- P63/mcm Y5Ge3(0001) on P-3m1 Ge2Sb2Te5(0001): r2SCAN+rVV10 shortest distance across the interface 2.98 angstrom, interface dipole potential step ΔV -2.19 eV
- monoclinic MnPS3(001) with a fcc Al(111) overlayer: r2SCAN+rVV10 shortest distance across the interface 3.22 angstrom, interface dipole potential step ΔV -0.06 eV
- orthorhombic ScAlN2(010) [wurtzite (10-10)] with an orthorhombic MoP2(111) overlayer: r2SCAN+rVV10 shortest distance across the interface 1.80 angstrom, interface dipole potential step ΔV 3.24 eV
- hexagonal WSe2(0001) with a C15 LuIr2(111) overlayer: r2SCAN+rVV10 shortest distance across the interface 2.53 angstrom, interface dipole potential step ΔV -0.418 eV
- cubic ZnS(110) with a tetragonal BaTiO3(100) overlayer: r2SCAN+rVV10 shortest distance across the interface 2.04 angstrom
- P3121 BiPO4(10-10) on I-42d CuGaS2(101): r2SCAN+rVV10 shortest distance across the interface 1.85 angstrom
- P63/mmc Ru(0001) on Pnnm InS(010): r2SCAN+rVV10 shortest distance across the interface 2.31 angstrom, interface dipole potential step ΔV -0.112 eV
- Pnma Pd3B(010) on P42/mnm TiO2(110): r2SCAN+rVV10 shortest distance across the interface 2.08 angstrom, interface dipole potential step ΔV -0.82 eV
- tetragonal SmSF(001) with a hexagonal WC(10-10) overlayer: r2SCAN+rVV10 shortest distance across the interface 1.83 angstrom, interface dipole potential step ΔV 0.46 eV
- orthorhombic Zn2SnO4(001) [spinel (100)] with a cubic AgBr(110) overlayer: r2SCAN+rVV10 shortest distance across the interface 2.11 angstrom
- cubic InAs(100) with a tetragonal NbPd3(001) overlayer: r2SCAN+rVV10 shortest distance across the interface 2.55 angstrom, interface dipole potential step ΔV 0.125 eV
- rhombohedral GeSb2Te4(0001) with a hexagonal Sr(0001) overlayer: r2SCAN+rVV10 shortest distance across the interface 3.31 angstrom, interface dipole potential step ΔV -1.27 eV
- Pm-3m ScPd3(100) on Cmce Bi2TeO6(010): r2SCAN+rVV10 shortest distance across the interface 2.08 angstrom, interface dipole potential step ΔV -0.964 eV
- Fm-3m Ni(100) on R-3c AlF3(01-12): r2SCAN+rVV10 shortest distance across the interface 1.99 angstrom, interface dipole potential step ΔV 0.08 eV
- I4/mmm WSi2(001) on I4/m Ga2Te5(101), fit 3: r2SCAN+rVV10 shortest distance across the interface 2.40 angstrom, interface dipole potential step ΔV 0.000120 eV
- hexagonal BN(0001) with a hexagonal CrSb(10-11) overlayer: r2SCAN+rVV10 shortest distance across the interface 2.32 angstrom, interface dipole potential step ΔV 0.805 eV